Calculated properties

Calculations on tetragonal MnPd3Ni12 (P4/mmm) with PET-OMat-S (machine-learned potential) yield a volume of the unit cell (Z = 1) of 189.1 Å³ and a volume per atom of 11.82 Å³.
Calculations on WPt5 (P2/m) with r2SCAN yield a unit-cell volume of 91.90 Å³ and a number of atoms in the cell of 6.
With r2SCAN, we obtain for Sc2YAlN4 (P4mm) a volume of the unit cell of 94.26 Å³ and a number of formula units Z of 1.
With MACE-MPA-0 (machine-learned potential), we obtain for rhombohedral InGa5B2As8 (R3m) a conventional cell volume (hexagonal axes) of 1059 Å³ and a number of formula units Z of 3.
With r2SCAN+U, we obtain for trigonal Mn2MoO6 (P-31m) a cell volume V (18 atoms) of 186.1 Å³.
With r2SCAN, we obtain for tetragonal diplatinum silicide a volume of the conventional unit cell of 92.84 Å³ and a number of formula units Z of 2.
With PBEsol, we obtain for rhombohedral NaLi3Au4Br8 (R-3m) a unit cell volume (hexagonal axes, 48 atoms) of 1328 Å³.
With PBEsol, we obtain for monoclinic RbCrI3 (C2/m) a conventional cell volume (20 atoms) of 721.1 Å³.
With r2SCAN, we obtain for orthorhombic sodium hydroxide (Cmc21) a unit cell volume (12 atoms) of 117.5 Å³ and a volume per atom of 9.790 Å³.
Calculations on Ga2AlSb2P (Imm2) with PBEsol yield a unit cell volume of 307.1 Å³, a number of atoms in the cell of 12 and a volume per atom of 25.59 Å³.
With optB88-vdW, we obtain for tetragonal PtRh4Ti5 (P4/mmm) a conventional cell volume of 151.2 Å³ and a number of atoms in the cell of 10.
Calculations on tetragonal MgScHf (I4mm) with LDA yield a volume of the unit cell (6 atoms) of 127.6 Å³.
With r2SCAN0, we obtain for orthorhombic Ba3GeS5 (Pnma) a cell volume V of 1001 Å³ and a number of formula units Z of 4.
Calculations on orthorhombic NdRhSi2 (Cmcm) with r2SCAN yield a unit cell volume (Z = 4) of 297.6 Å³.
With r2SCAN, we obtain for rhombohedral Ta3TiC4 (R-3m) a unit cell volume (hexagonal axes, 24 atoms) of 261.2 Å³ and a volume per atom of 10.88 Å³.
With LDA, we obtain for tetragonal zinc molybdate (I41/a) a cell volume V of 251.3 Å³ and a number of atoms in the cell of 24.